Simulation summary

| Formula | Symmetry | Functional | Energy of formation [eV/atom] |
|---|---|---|---|
| Sc3ZnO | C2/m | r²SCAN | -1.41 |
| La2NTe | P4/nmm, no. 129 | r2SCAN+rVV10 | -1.76 |
| NiAsO3 | P-31m, no. 162 | HSE | -1.30 |
| CaGdAgS3 | C2/m | r²SCAN | -1.79 |
| Y2PdSb2 | R3m, no. 160 | r²SCAN | -1.27 |
| Ca3Au3Zn2 | Cmcm, no. 63 | r²SCAN | -0.69 |
| Rb2NbBr2I4 | C2/m, no. 12 | vdW-DF-cx | -1.54 |
| Ru3AuAl4 | Pmmm, no. 47 | r2SCAN+SOC | -0.73 |
| La2BC | C2/m, no. 12 | r2SCAN+rVV10 | -0.40 |
| Rb2BiCuBr6 | Fm-3m | r2SCAN+rVV10 | -1.20 |
| Li4RaAs2 | R-3m, no. 166 | r²SCAN | -0.94 |
| Zn3MnF8 | Cm, no. 8 | r2SCAN+U | -2.62 |
| CoNi2Ga2Ge | P2_12_12_1, no. 19 | r²SCAN | -0.27 |
| ordered Hf1.5Ti0.5CGe | P3m1, no. 156 | optB88-vdW | -0.87 |
| HfV2MoO10 | Pc, no. 7 | r2SCAN+rVV10 | -2.66 |
| Lu3Y | P6_3/mmc, no. 194 | r²SCAN | 0.01 |